First-principles data

[r2SCAN+rVV10] ordered K₀.₅Na₀.₅Cu₃S₂ (C2/m), (20-1) face: surface energy = 0.66 J/m²
[r2SCAN] Fe₄Ta₄Si₇ (I4/mmm): magnetization M = 0.00 μ_B/atom
[r2SCAN] YAuSi (Immm): E_form = -0.89 eV atom⁻¹
[HSE06 + SOC] ZnSr₂Ge₂OS₆ (P-42₁m), electron carriers: peak relaxation-time-normalized power factor at 300 K = 3.6 ×10¹⁰ W/(m K² s), peak relaxation-time-normalized power factor at 600 K = 11 ×10¹⁰ W/(m K² s), peak relaxation-time-normalized power factor at 900 K = 20 ×10¹⁰ W/(m K² s)
[r2SCAN with the coupling to phonons] Pd₂NiCa₂ (Immm): linear specific heat coefficient at the r2SCAN level = 4.36 mJ/(mol K²)
[r2SCAN+rVV10 with HSE06 band edges] hexagonal BN(0001) on GaSe(0001) [P6₃/mmc]: valence band discontinuity ΔEv (positive if higher in BN) = -1.36 eV, conduction band discontinuity ΔEc (positive if higher in BN) = 2.36 eV
[r2SCAN shifted to the HSE06 gap] RuK₂O₃ (P6₃/m): refractive index at 589 nm (E ⊥ c) = 1.86, real part of the refractive index for E ∥ c at 589 nm = 1.66
[WC] La3SnN2 (I4/mmm): density of electronic states g(E) within roughly 0.2 eV on either side of the Fermi level = 0.606 states/eV per atom
[HSE06] KN₂SO₂F₅ (P2₁/m): theoretical monolayer bandgap Eg = 5.50 eV
[r2SCAN with HSE06 band edges] WCu₂O₄ (P-1), Cu interstitial: N_unpaired (q = +1) = 0.00, N_unpaired (q = 0) = 1
[r2SCAN+rVV10] WMoTe2Se2 (P3m1): energy separation between the two highest valence bands = 0.68 eV
[r2SCAN] ordered W₂.₅Mo₀.₅Cr₂ (P4/mmm) (remark: metallic, and in good metals electrons carry most of the heat): Pugh ratio (K/G) = 2.10, longitudinal elastic wave velocity (vl) = 5.75 km/s, transverse speed of sound = 3.10 km/s, average sound velocity = 3.46 km/s, ΘD = 427 K, lower limit of lattice thermal conductivity = 1.1 W m⁻¹ K⁻¹